Simulation summary

Mg<sub>2</sub>LaYPd<sub>2</sub>Si<sub>4</sub> (space group C222, orthorhombic); r2SCAN meta-GGA; cell volume V: 372.3 Å³; number of formula units Z: 2
SrCaIr<sub>2</sub>Si<sub>2</sub> (space group P4mm, tetragonal); rev-vdW-DF2; cell volume V: 126.1 Å³; number of formula units Z: 1
NbV<sub>2</sub>Pd<sub>3</sub> (space group P4/mmm, tetragonal); rVV10; cell volume V: 91.48 Å³; number of atoms in the cell: 6
K<sub>2</sub>CaZnF<sub>6</sub> (space group Fm-3m, cubic); HSE06 hybrid DFT; cell volume V: 615.9 Å³; number of atoms in the cell: 40
Gd<sub>2</sub>W<sub>2</sub>O<sub>9</sub> (space group P2<sub>1</sub>/c, monoclinic); r2SCAN meta-GGA; cell volume V: 644.8 Å³; number of atoms in the cell: 52
KZnP (space group P6<sub>3</sub>/mmc, hexagonal); PBEsol+D3; cell volume V: 139.9 Å³; number of atoms in the cell: 6
ZrAuCu (space group P-6m2); MACE-MPA-0 (machine-learned potential); cell volume V (Z = 1): 52.11 Å³
B2 NbRu; WC; cell volume V (2 atoms): 31.28 Å³
Ga<sub>2</sub>S<sub>3</sub> (digallium trisulfide) (space group R-3c, rhombohedral); PET-OMat-S (machine-learned potential); cell volume V (hexagonal axes): 563.1 Å³; number of atoms in the cell: 30
Mg<sub>3</sub>Y<sub>3</sub>IrZn<sub>2</sub> (space group P-62m, hexagonal); PET-MAD-S 1.6 (machine-learned potential); cell volume V (Z = 1): 198.1 Å³
ordered AlAs<sub>0.75</sub>P<sub>0.25</sub> (space group P-43m, cubic); DFT (PBE); cell volume V: 183.1 Å³; number of atoms in the cell: 8; volume per atom: 22.88 Å³
LaAu<sub>2</sub>Al<sub>2</sub> (space group P4/nmm, tetragonal); r2SCAN meta-GGA; cell volume V (10 atoms): 207.7 Å³
InAl<sub>11</sub>O<sub>17</sub> (space group P6<sub>3</sub>/mmc, hexagonal); r2SCAN meta-GGA; cell volume V (Z = 2): 618.9 Å³
rhombohedral elemental antimony; DFT (PBEsol); cell volume V (hexagonal axes): 178.5 Å³; number of atoms in the cell: 6; volume per atom: 29.75 Å³
Y<sub>3</sub>Si<sub>5</sub>ON<sub>9</sub> (space group Pbcm, orthorhombic); r²SCANh; cell volume V (Z = 4): 851.8 Å³; volume per atom: 11.83 Å³
Co<sub>2</sub>NiCu (space group P-6m2, hexagonal); DFT (PBE); cell volume V: 44.67 Å³; number of atoms in the cell: 4; volume per atom: 11.17 Å³
InAl3Sb4 (space group Pmm2); DFT-LDA; cell volume V (8 atoms): 236.8 Å³
B<sub>5</sub>P<sub>3</sub>Sb<sub>2</sub> (space group R3m, rhombohedral); PET-OMAD-S (machine-learned potential); cell volume V (hexagonal axes, Z = 3): 418.5 Å³
LiAgH<sub>2</sub>O<sub>2</sub> (space group Pm, monoclinic); DFT (PBEsol); cell volume V (Z = 1): 60.98 Å³
CaSrNb<sub>2</sub>O<sub>6</sub> (space group P4/mmm, tetragonal); DFT (PBEsol); cell volume V: 127.9 Å³; number of atoms in the cell: 10; volume per atom: 12.79 Å³
Co<sub>5</sub>Al<sub>6</sub> (space group Immm, orthorhombic); r²SCAN+rVV10; cell volume V (Z = 2): 265.3 Å³
TiTaCo<sub>6</sub> (space group P4/mmm, tetragonal); PET-OMat-S (machine-learned potential); cell volume V (8 atoms): 93.77 Å³
LaNi<sub>3</sub>CuZn (space group P2/m, monoclinic); r2SCAN meta-GGA; cell volume V (6 atoms): 88.68 Å³
Na2Zn (space group I4/mcm); PBEsol+D3(BJ); cell volume V (12 atoms): 283.4 Å³; volume per atom: 23.61 Å³